Formula & Space group & Functional & Result \\
\hline
Au1 Rb1 Te2 & P4/mbm, tetragonal & r²SCAN+rVV10 & ΔE$_f$ -0.6 eV atom⁻¹ \\
As2 Au1 Bi1 & C2/m, monoclinic & HSE06 & theoretical E$_{gap}$ 0.0 eV \\